Computed values

1. YbAuSb in P6_3mc: r²SCAN phonon contribution to the entropy (T = 50 K) 36.3 J/(mol K), phonon contribution to the entropy (T = 100 K) 75.6 J/(mol K), phonon contribution to the entropy (T = 200 K) 123.3 J/(mol K), phonon contribution to the entropy (T = 298 K) 152.4 J/(mol K), phonon contribution to the entropy (T = 600 K) 204.3 J/(mol K), phonon contribution to the entropy (T = 1000 K) 242.4 J/(mol K)
2. UAm2N4 in Pbam: r²SCAN energy above the ground-state hull 0.0 meV/atom, cohesive energy Ec 5.61 eV per atom, DOS at the Fermi level 0.96 per eV per atom, unenhanced Sommerfeld coefficient γ 15.75 mJ/(mol K²), volumetric mass density 12.47 g cm⁻³, E_form (SOC) -1.539 eV per atom
3. MgPd4 in I4/m: r²SCAN energy above the ground-state hull 1 meV/atom, cohesive energy Ec 4.01 eV per atom, DOS at the Fermi level 0.99 per eV per atom, unenhanced Sommerfeld coefficient γ 11.65 mJ/(mol K²), volumetric mass density 9.87 g cm⁻³
4. CuSn with Au on 2 of 10 Cu sites: r²SCAN relative volume of formation -3.23 %, enthalpy of formation -0.0822 eV/atom, energy above the convex hull of competing phases 0.00033 eV/atom
5. FeAsP in P2_1/c: r²SCAN heat capacity at constant volume (50 K) 5.7 J/(mol K), heat capacity at constant volume (100 K) 25.8 J/(mol K), heat capacity at constant volume (200 K) 53.4 J/(mol K), heat capacity at constant volume (298 K) 63.6 J/(mol K), heat capacity at constant volume (600 K) 71.7 J/(mol K), heat capacity at constant volume (1000 K) 73.8 J/(mol K)
6. Sr2IrO3, (100)-oriented film, thickness: approx. 7 Å, indexing: ordered cell, substitution: Rh for outermost Ir: PBEsol+DMFT Sommerfeld constant 3.732 mJ/(mol K²)
7. Cs2PdAs in Cmcm: r²SCAN+rVV10 energy above the ground-state hull 0.0 meV/atom, cohesive energy Ec 2.74 eV per atom, DOS at the Fermi level 0.33 per eV per atom, unenhanced Sommerfeld coefficient γ 3.12 mJ/(mol K²), volumetric mass density 5.58 g cm⁻³
8. Ni2MnSnO6 in R3: r²SCAN+U phonon contribution to the entropy (T = 50 K) 5 J/(mol K), phonon contribution to the entropy (T = 100 K) 29 J/(mol K), phonon contribution to the entropy (T = 200 K) 98 J/(mol K), phonon contribution to the entropy (T = 298 K) 164 J/(mol K), phonon contribution to the entropy (T = 600 K) 312 J/(mol K), phonon contribution to the entropy (T = 1000 K) 433 J/(mol K)
9. MnFe2Co3 in P4/mmm: r²SCAN, harmonic, at constant volume Cv (r2SCAN, harmonic, T = 298 K) 133.8 J/(mol K)
10. NiSbSn in R-3m, (0001) biaxial strain, ε = -1%: PBEsol+DMFT Sommerfeld constant 4.005 mJ/(mol K²)
11. Ag6GeO4(SeO4) in I41/amd: r²SCAN phonon contribution to the entropy (T = 50 K) 74 J/(mol K), phonon contribution to the entropy (T = 100 K) 184 J/(mol K), phonon contribution to the entropy (T = 200 K) 352 J/(mol K), phonon contribution to the entropy (T = 298 K) 474 J/(mol K), phonon contribution to the entropy (T = 600 K) 722 J/(mol K), phonon contribution to the entropy (T = 1000 K) 917 J/(mol K)
12. LaMgCu2Zn in I-4m2: r²SCAN energy above the ground-state hull 50 meV/atom, cohesive energy Ec 3.17 eV per atom, DOS at the Fermi level 0.64 per eV per atom, unenhanced Sommerfeld coefficient γ 7.50 mJ/(mol K²), volumetric mass density 6.11 g cm⁻³
13. Na5Au3 in I4/mcm: r²SCAN energy above the ground-state hull 27 meV/atom, cohesive energy Ec 2.24 eV per atom, DOS at the Fermi level 0.29 per eV per atom, unenhanced Sommerfeld coefficient γ 5.52 mJ/(mol K²), volumetric mass density 6.36 g cm⁻³, E_form (SOC) -0.265 eV per atom
14. BaCoNiAs2 in I-4m2: r²SCAN energy above the ground-state hull 0.0 meV/atom, cohesive energy Ec 4.13 eV per atom, DOS at the Fermi level 0.64 per eV per atom, unenhanced Sommerfeld coefficient γ 7.55 mJ/(mol K²), volumetric mass density 6.74 g cm⁻³
15. NbV2Pd6 in C2/m: r²SCAN energy above the ground-state hull 63 meV/atom, cohesive energy Ec 4.78 eV per atom, DOS at the Fermi level 0.40 per eV per atom, unenhanced Sommerfeld coefficient γ 8.55 mJ/(mol K²), volumetric mass density 10.16 g cm⁻³
16. V2Sn in I4/mmm: PBEsol+DMFT Sommerfeld constant 6.837 mJ/(mol K²)
17. Y5Fe2Zn in I4/mcm: r²SCAN energy above the ground-state hull 91 meV/atom, cohesive energy Ec 3.94 eV per atom, DOS at the Fermi level 0.76 per eV per atom, unenhanced Sommerfeld coefficient γ 14.24 mJ/(mol K²), volumetric mass density 5.15 g cm⁻³
18. SrLaIr2Ge4 in Amm2: r²SCAN energy above the ground-state hull 11 meV/atom, cohesive energy Ec 5.21 eV per atom, DOS at the Fermi level 0.45 per eV per atom, unenhanced Sommerfeld coefficient γ 8.56 mJ/(mol K²), volumetric mass density 8.88 g cm⁻³, E_form (SOC) -0.765 eV per atom
19. PtCo7 in P-6m2: PBEsol+DMFT Sommerfeld constant 121.92 mJ/(mol K²)
20. orthorhombic TbCrO3: r²SCAN+U heat capacity at constant volume (50 K) 12.5 J/(mol K), heat capacity at constant volume (100 K) 35.0 J/(mol K), heat capacity at constant volume (200 K) 73.5 J/(mol K), heat capacity at constant volume (298 K) 95.0 J/(mol K), heat capacity at constant volume (600 K) 115.5 J/(mol K), heat capacity at constant volume (1000 K) 121.5 J/(mol K)
21. Ca5Zn4Ga in P4/mmm: r²SCAN energy above the ground-state hull 41 meV/atom, cohesive energy Ec 2.19 eV per atom, DOS at the Fermi level 0.57 per eV per atom, unenhanced Sommerfeld coefficient γ 13.4 mJ/(mol K²), volumetric mass density 3.62 g cm⁻³
22. La2ZnGa7 in P-4m2: r²SCAN energy above the ground-state hull 0.0 meV/atom, cohesive energy Ec 3.49 eV per atom, DOS at the Fermi level 0.27 per eV per atom, unenhanced Sommerfeld coefficient γ 6.3 mJ/(mol K²), volumetric mass density 6.87 g cm⁻³
23. Mn3PdO8 in R-3m: r²SCAN+U+rVV10 phonon contribution to the entropy (T = 100 K) 31 J/(mol K), phonon contribution to the entropy (T = 200 K) 96 J/(mol K), phonon contribution to the entropy (T = 298 K) 166 J/(mol K), phonon contribution to the entropy (T = 600 K) 336 J/(mol K), phonon contribution to the entropy (T = 1000 K) 479 J/(mol K)
24. V4SnC2S in P-6m2: r²SCAN energy above the ground-state hull 83 meV/atom, cohesive energy Ec 5.65 eV per atom, DOS at the Fermi level 0.50 per eV per atom, unenhanced Sommerfeld coefficient γ 9.52 mJ/(mol K²), volumetric mass density 6.34 g cm⁻³, E_form (SOC) -0.635 eV per atom